First-principles data

With r2SCAN+rVV10 with HSE06 band edges, we obtain for a Se_Cd center in ordered Cd0.5Zn0.5Se (P-4m2) (in the growth that favours it most) (remark: further charges may be stable) a formation energy with Fermi level at valence band top (charge +2) of 0.91 eV, a formation energy with Fermi level at valence band top (charge +1) of 1.00 eV, a formation energy with Fermi level at valence band top (charge 0) of 1.47 eV, a formation energy with Fermi level at valence band top (charge -1) of 3.13 eV and a formation energy with Fermi level at valence band top (charge -2) of 4.77 eV.
With r2SCAN with HSE06 band edges, we obtain for a V_Ge center in Al2Ge2O7 (C2/c) (in the growth that favours it most) (remark: further charges may be stable) a formation energy with Fermi level at valence band top (charge +2) of 3.45 eV, a formation energy with Fermi level at valence band top (charge +1) of 5.01 eV, a formation energy with Fermi level at valence band top (charge 0) of 7.37 eV, a formation energy with Fermi level at valence band top (charge -1) of 10.15 eV, a formation energy with Fermi level at valence band top (charge -2) of 12.87 eV and a formation energy with Fermi level at valence band top (charge -3) of 17.21 eV.